Calculated properties

PuU<sub>2</sub>Sr<sub>3</sub>N<sub>6</sub> (C2/m, #12) by r2SCAN => formation energy per atom -1.42 eV atom⁻¹
C<sub>14</sub>H<sub>16</sub>CuN<sub>6</sub>S<sub>2</sub> (Cmc2<sub>1</sub>, #36) by r2SCAN+rVV10 => magnetic moment 0.03 Bohr magnetons per atom
AgUI6 (P-31m) by r2SCAN+rVV10 => hull distance 0.0 meV per atom, crystal binding energy relative to isolated atoms 3.01 eV atom⁻¹, mass density 5.75 g/cc, energy of formation including the spin-orbit interaction -0.784 eV atom⁻¹
(10-1)-oriented TcIn<sub>31</sub>Te<sub>16</sub>S<sub>32</sub> surface (P1, #1) by r2SCAN+rVV10 (remark: may be polar) => surface formation energy 0.52 J m⁻²
Y3Al5O12 (Ia-3d), Br migration by the interstitial mechanism, garnet, charge -1 by HSE06 (remark: In r2SCAN a form with the displaced host atom further from the guest, or the host further rearranged, lies up to 0.9 eV below the lowest compact form) => barrier to long-range migration in three dimensions 1.13 eV
AgLa<sub>3</sub>O<sub>6</sub> (P2/m, #10), point defect Eu<sub>La</sub>, Wyck. 2n, x/a = 0.39, y/b = 0.5, z/c = 0.23 by r2SCAN with HSE06 band edges (remark: further charges may be stable) => ZPL of the conduction-band-to-defect transition (initial charge state +1) 1.83 eV, structural relaxation energy after a defect of charge +1 captures an electron 0.33 eV, average vibrational quantum for electron capture by a centre of charge +1 48 meV, lower limit of the Huang-Rhys parameter for electron capture at q = +1 6.8, configuration-coordinate crossing-point barrier for electron capture by the +1 charge state 1.74 eV, PL band maximum ħω_max for radiative capture of a CBM electron in charge state +1 1.51 eV
V<sub>8</sub>C<sub>7</sub> (P4<sub>3</sub>32, #212), dilute solid solution of bismuth by r2SCAN (remark: it replaces V; with a chemical potential of -1.21 eV for the replaced atom) => enthalpy of solution from the pure element 7.71 eV
Ga<sub>2</sub>BaGe<sub>2</sub>O<sub>8</sub> (C2/c, #15) by r2SCAN => calculated electronic band gap 4.12 eV